First-principles data

| Crystal | Space group | Functional | Result |
|---|---|---|---|
| Au₂BiTb₅ | I4/mcm, no. 140 | r²SCAN | terbium 5d density of states at the Fermi energy per eV per terbium atom 0.92; gold 5d density of states at the Fermi energy per eV per gold atom 0.080; bismuth 6s density of states at the Fermi energy per eV per bismuth atom 0.018; bismuth 6p density of states at the Fermi energy per eV per bismuth atom 0.18 |
| Ti2Zn3Ga | Pmm2 | r²SCAN | titanium 3d density of states at the Fermi energy per eV per titanium atom 1.34; zinc 3d density of states at the Fermi energy per eV per zinc atom 0.016; gallium 4s density of states at the Fermi energy per eV per gallium atom 0.005; gallium 4p density of states at the Fermi energy per eV per gallium atom 0.10 |
| La2Ir4SnSb3 | P-4m2 | r²SCAN | antimony 5p density of states at the Fermi energy per eV per antimony atom 0.30 |
| Ge₂LaMgPt₂ | P3̄m1, no. 164 | r²SCAN | lanthanum 5d density of states at the Fermi energy per eV per lanthanum atom 0.69; lanthanum 4f density of states at the Fermi energy per eV per lanthanum atom 0.098; platinum 5d density of states at the Fermi energy per eV per platinum atom 0.28; germanium 4s density of states at the Fermi energy per eV per germanium atom 0.029; germanium 4p density of states at the Fermi energy per eV per germanium atom 0.52 |
| Ag₃BaF₁₂ | R3̄c, no. 167 | r²SCAN | silver 4d density of states at the Fermi energy per eV per silver atom 0.62; barium 5d density of states at the Fermi energy per eV per barium atom 0.009; fluorine 2p density of states at the Fermi energy per eV per fluorine atom 0.64 |
| CoIrSn4 | P4/mmm | r²SCAN | cobalt 3d density of states at the Fermi energy per eV per cobalt atom 0.77; iridium 5d density of states at the Fermi energy per eV per iridium atom 0.29; tin 5s density of states at the Fermi energy per eV per tin atom 0.042; tin 5p density of states at the Fermi energy per eV per tin atom 0.26 |
| Pd₅Sn₄Sr₂ | Fmmm, no. 69 | r²SCAN | strontium 4d density of states at the Fermi energy per eV per strontium atom 0.54; palladium 4d density of states at the Fermi energy per eV per palladium atom 0.32; tin 5s density of states at the Fermi energy per eV per tin atom 0.074; tin 5p density of states at the Fermi energy per eV per tin atom 0.65 |
| Ti5Zn2 | C2/m | r²SCAN | titanium 3d density of states at the Fermi energy per eV per titanium atom 0.94; zinc 3d density of states at the Fermi energy per eV per zinc atom 0.016 |
| MgRh₄Y₃ | R3̄m, no. 166 | r²SCAN | yttrium 4d density of states at the Fermi energy per eV per yttrium atom 0.35; rhodium 4d density of states at the Fermi energy per eV per rhodium atom 0.21 |
| AgBaGa₂Ir | P4/mmm, no. 123 | r²SCAN | barium 5d density of states at the Fermi energy per eV per barium atom 0.59; iridium 5d density of states at the Fermi energy per eV per iridium atom 0.28; silver 4d density of states at the Fermi energy per eV per silver atom 0.016; gallium 4s density of states at the Fermi energy per eV per gallium atom 0.015; gallium 4p density of states at the Fermi energy per eV per gallium atom 0.20 |
| CoLaMg₃ | P2₁/m, no. 11 | r²SCAN | lanthanum 5d density of states at the Fermi energy per eV per lanthanum atom 0.61; lanthanum 4f density of states at the Fermi energy per eV per lanthanum atom 0.077; cobalt 3d density of states at the Fermi energy per eV per cobalt atom 0.64 |
| Al₃FeSr | Pm3̄m, no. 221 | r²SCAN | strontium 4d density of states at the Fermi energy per eV per strontium atom 0.26; iron 3d density of states at the Fermi energy per eV per iron atom 0.37; aluminum 3p density of states at the Fermi energy per eV per aluminum atom 0.10 |
| Ta₂W | P3̄m1, no. 164 | r²SCAN | tantalum 5d density of states at the Fermi energy per eV per tantalum atom 0.97; tungsten 5d density of states at the Fermi energy per eV per tungsten atom 0.51 |
| MnSe₈Ta₃ | Imm2, no. 44 | r2SCAN+rVV10 | manganese 3d density of states at the Fermi energy per eV per manganese atom 0.40; tantalum 5d density of states at the Fermi energy per eV per tantalum atom 0.92; selenium 4p density of states at the Fermi energy per eV per selenium atom 0.11 |
| TaNbCrMn | P4mm | r²SCAN | tantalum 5d density of states at the Fermi energy per eV per tantalum atom 0.24; niobium 4d density of states at the Fermi energy per eV per niobium atom 0.25; chromium 3d density of states at the Fermi energy per eV per chromium atom 0.63; manganese 3d density of states at the Fermi energy per eV per manganese atom 0.39 |
| AlSnZr₄ | I422, no. 97 | r²SCAN | zirconium 4d density of states at the Fermi energy per eV per zirconium atom 0.89; aluminum 3p density of states at the Fermi energy per eV per aluminum atom 0.37; tin 5s density of states at the Fermi energy per eV per tin atom 0.007; tin 5p density of states at the Fermi energy per eV per tin atom 0.16 |
| IrLa₂Zn₇ | P4̄m2, no. 115 | r²SCAN | lanthanum 5d density of states at the Fermi energy per eV per lanthanum atom 1.15; lanthanum 4f density of states at the Fermi energy per eV per lanthanum atom 0.10; iridium 5d density of states at the Fermi energy per eV per iridium atom 0.42; zinc 3d density of states at the Fermi energy per eV per zinc atom 0.011 |
| Mn₇O₁₂Pb | Im3̄, no. 204 | r2SCAN+U | lead 6s density of states at the Fermi energy per eV per lead atom 0.005; lead 6p density of states at the Fermi energy per eV per lead atom 0.002; manganese 3d density of states at the Fermi energy per eV per manganese atom 0.18; oxygen 2p density of states at the Fermi energy per eV per oxygen atom 0.087 |
| Fe₂NbO₉Sr₃ | P3̄m1, no. 164 | r2SCAN+U | strontium 4d density of states at the Fermi energy per eV per strontium atom 0.001; iron 3d density of states at the Fermi energy per eV per iron atom 0.14; niobium 4d density of states at the Fermi energy per eV per niobium atom 0.024; oxygen 2p density of states at the Fermi energy per eV per oxygen atom 0.10 |
| PtRhRu₂ | Pmma, no. 51 | r²SCAN | ruthenium 4d density of states at the Fermi energy per eV per ruthenium atom 1.05; rhodium 4d density of states at the Fermi energy per eV per rhodium atom 1.12; platinum 5d density of states at the Fermi energy per eV per platinum atom 0.72 |
| OsSc₃Zn₂ | Cmmm, no. 65 | r²SCAN | scandium 3d density of states at the Fermi energy per eV per scandium atom 0.47; osmium 5d density of states at the Fermi energy per eV per osmium atom 0.17; zinc 3d density of states at the Fermi energy per eV per zinc atom 0.011 |
| B₄Ir₄Sc | P4₂/nmc, no. 137 | r²SCAN | scandium 3d density of states at the Fermi energy per eV per scandium atom 0.63; iridium 5d density of states at the Fermi energy per eV per iridium atom 0.54; boron 2p density of states at the Fermi energy per eV per boron atom 0.17 |
| ScRh3Al2 | P-3m1 | r²SCAN | scandium 3d density of states at the Fermi energy per eV per scandium atom 0.17; rhodium 4d density of states at the Fermi energy per eV per rhodium atom 0.16; aluminum 3p density of states at the Fermi energy per eV per aluminum atom 0.13 |
| CaLi₂Si | Pmmn, no. 59 | r²SCAN | calcium 3d density of states at the Fermi energy per eV per calcium atom 0.091; silicon 3p density of states at the Fermi energy per eV per silicon atom 0.26 |